DFT results

ScInTe2 (R-3m, No. 166) was studied in r2SCAN+rVV10, where its maximum zone-center phonon frequency without the nonanalytic correction equals 242 cm⁻¹, its wavenumber of the softest optical phonon equals 54 cm⁻¹ and its frequency of Sc vibrating in phase with its periodic images equals 184 cm⁻¹.
CaPbTi2O6 (R3, No. 146) was studied in DFT (r2SCAN), where its maximum zone-center phonon frequency without the nonanalytic correction equals 813 cm⁻¹, its wavenumber of the most intense Raman band in the 120–400 cm⁻¹ region equals 279 cm⁻¹, its absolute Raman efficiency of the dominant line in the 120–400 cm⁻¹ window equals 1652.6 10⁻⁹ per cm and steradian, its Raman efficiency summed over all non-longitudinal modes between 120 and 400 cm⁻¹ equals 4069.2 10⁻⁹ per cm and steradian and its peak area of the strongest Raman mode in the 120–400 cm⁻¹ region normalized to the area of the entire spectrum equals 28 %.
Within r2SCAN+rVV10, Tl2MoO4 (C2, No. 5) is found to have a maximum zone-center phonon frequency without the nonanalytic correction of 897 cm⁻¹, a wavenumber of the most intense Raman band in the 120–400 cm⁻¹ region of 292 cm⁻¹, an absolute Raman efficiency of the dominant line in the 120–400 cm⁻¹ window of 248.5 10⁻⁹ per cm and steradian, a Raman efficiency summed over all non-longitudinal modes between 120 and 400 cm⁻¹ of 846.8 10⁻⁹ per cm and steradian and a peak area of the strongest Raman mode in the 120–400 cm⁻¹ region normalized to the area of the entire spectrum of 14 %.
Within DFT (r2SCAN), CsAlH4 (I41/amd, No. 141) is found to have a maximum zone-center phonon frequency without the nonanalytic correction of 1822 cm⁻¹.
Within DFT (r2SCAN), Ti4CN3 (R-3m, No. 166) is found to have a maximum zone-center phonon frequency without the nonanalytic correction of 684 cm⁻¹, a wavenumber of the softest optical phonon of 165 cm⁻¹ and an rms vibrational wavenumber of 421 cm⁻¹.
Within DFT (r2SCAN), Rb2AlF5 (P4/mmm, No. 123) is found to have a maximum zone-center phonon frequency without the nonanalytic correction of 629 cm⁻¹, a frequency ω of the phonon with the highest infrared intensity of 629 cm⁻¹, an IR intensity ratio I_max/ΣI of 42 %, a maximum IR mode intensity of 736 km/mol per formula unit and a total integrated infrared absorption intensity per unit volume of 12.14 km/mol per Å³.
Within r2SCAN+rVV10, KGeCl2F (P21/m, No. 11) is found to have a maximum zone-center phonon frequency without the nonanalytic correction of 535 cm⁻¹, a wavenumber of the most intense Raman band in the 120–400 cm⁻¹ region of 282 cm⁻¹, an absolute Raman efficiency of the dominant line in the 120–400 cm⁻¹ window of 122.8 10⁻⁹ per cm and steradian, a Raman efficiency summed over all non-longitudinal modes between 120 and 400 cm⁻¹ of 262.3 10⁻⁹ per cm and steradian and a peak area of the strongest Raman mode in the 120–400 cm⁻¹ region normalized to the area of the entire spectrum of 21 %.
Within DFT (r2SCAN), LiMoAlSi (F-43m) is found to have a maximum zone-center phonon frequency without the nonanalytic correction of 420 cm⁻¹, a wavenumber of the softest optical phonon of 230 cm⁻¹ and an rms vibrational wavenumber of 277 cm⁻¹.
Within DFT (r2SCAN), LiSr2CuH6 (I4/mmm, No. 139) is found to have a maximum zone-center phonon frequency without the nonanalytic correction of 1230 cm⁻¹.
Cs2ZrF6 (Fm-3m) was studied in DFT (PBEsol), where its maximum zone-center phonon frequency without the nonanalytic correction equals 568 cm⁻¹.
Within DFT (r2SCAN), KNaRhH5 (Pmmm) is found to have a maximum zone-center phonon frequency without the nonanalytic correction of 1893 cm⁻¹.
BiSF (Pnma, No. 62) was studied in r2SCAN+rVV10, where its maximum zone-center phonon frequency without the nonanalytic correction equals 316 cm⁻¹.